## orthorhombic CdSeO₃ (cadmium selenite) in Pnma, No. 62
r²SCAN results
mass-specific isochoric heat capacity at 298 K: 0.411 J g⁻¹ K⁻¹

## scheelite-type silver pertechnetate
r²SCAN results
mass-specific isochoric heat capacity at 298 K: 0.427 J g⁻¹ K⁻¹

## BaTb2S4 in Pnma
r²SCAN+rVV10 results
mass-specific isochoric heat capacity at 298 K: 0.280 J g⁻¹ K⁻¹

## hexagonal yttrium(III) hydroxide
r²SCAN results
mass-specific isochoric heat capacity at 298 K: 0.775 J g⁻¹ K⁻¹

## triclinic Lu₂O₇V₂ in P1, No. 1
r²SCAN+U results
mass-specific isochoric heat capacity at 298 K: 0.373 J g⁻¹ K⁻¹

## MgInAlTe4 in I-4
r²SCAN+rVV10 results
mass-specific isochoric heat capacity at 298 K: 0.244 J g⁻¹ K⁻¹

## tetragonal Ba₂In₂O₆Sr in I4/mmm, No. 139
r²SCAN results
mass-specific isochoric heat capacity at 298 K: 0.345 J g⁻¹ K⁻¹

## monoclinic Ag₂GaInSe₂Te₂ in C2, No. 5
r²SCAN+rVV10 results
mass-specific isochoric heat capacity at 298 K: 0.237 J g⁻¹ K⁻¹